{"compound": "orthorhombic AlPd2", "space_group": "No. 62", "method": "r²SCAN", "unit-cell volume [Å³]": 172.1, "number of formula units Z": 4, "volume per atom [Å³]": 14.34}
{"compound": "tetragonal C2SiTi", "space_group": "No. 115", "method": "BEEF-vdW", "unit-cell volume (Z = 1) [Å³]": 47.55}
{"compound": "In2Ga2AlAs5", "space_group": "I-4m2", "method": "PET-OMat-S (machine-learned potential)", "unit-cell volume [Å³]": 519.5, "number of formula units Z": 2}
{"compound": "tetragonal InMg2N4P", "space_group": "No. 121", "method": "r²SCAN+rVV10", "unit-cell volume (16 atoms) [Å³]": 188.6, "volume per atom [Å³]": 11.79}
{"compound": "zircon-type yttrium orthoarsenate", "method": "mBEEF", "unit-cell volume [Å³]": 319.3, "number of formula units Z": 4, "volume per atom [Å³]": 13.30}
{"compound": "orthorhombic O4Pb3Zn", "space_group": "No. 25", "method": "r²SCAN+rVV10", "unit-cell volume (8 atoms) [Å³]": 149.5}
{"compound": "cubic sodium tetraselenoantimonate", "method": "CHGNet 0.3.0 (machine-learned potential)", "unit-cell volume (Z = 2) [Å³]": 433.9}
{"compound": "monoclinic Bi3Pd2Sr2", "space_group": "No. 12", "method": "PBEsol", "unit-cell volume [Å³]": 375.5, "number of atoms in the cell": 14, "volume per atom [Å³]": 26.82}